{"compound": "monoclinic Co₄Ag₃Al", "space_group": "Cm", "system": "no spin", "method": "r2SCAN", "volume [Å³/atom]": 13.2}
{"compound": "L21 TiRu₂Al", "method": "r2SCAN", "volume [Å³/atom]": 13.9}
{"compound": "cubic MnCr₂Se₄", "space_group": "Fd3̄m", "method": "r2SCAN", "volume [Å³/atom]": 21.6}
{"compound": "trigonal Cd₄Zn₂Se₅Te", "space_group": "P3m1", "system": "at 2 GPa", "method": "Stillinger-Weber (force field)", "volume [Å³/atom]": 26.0}
{"compound": "orthorhombic BaPbPdF₆", "space_group": "Aea2", "method": "r2SCAN", "volume [Å³/atom]": 17.2}
{"compound": "monoclinic HfSc₅Ru₈In₂", "space_group": "P2/m", "method": "HSE06", "volume [Å³/atom]": 16.3}
{"compound": "monoclinic KRb₅Au₂Br₄", "space_group": "C2/m", "method": "r2SCAN+SOC", "volume [Å³/atom]": 40.9}
{"compound": "rhombohedral Ca₂MgPd₃", "space_group": "R3̄m", "method": "r2SCAN", "volume [Å³/atom]": 19.7}
{"compound": "rhombohedral Ba₃Pd₇C₂", "space_group": "R3̄m", "method": "r2SCAN", "volume [Å³/atom]": 18.6}
{"compound": "TaNb5C6", "space_group": "C2/m", "method": "r2SCAN", "volume [Å³/atom]": 11.2}
{"compound": "NaYAg2Cl6", "space_group": "R3", "system": "at 6 GPa", "method": "PET-MAD-S 1.6 (machine-learned potential)", "volume [Å³/atom]": 22.2}
{"compound": "Mg3La2Co2", "space_group": "C2/m", "method": "MACE-MPA-0 (machine-learned potential)", "volume [Å³/atom]": 22.5}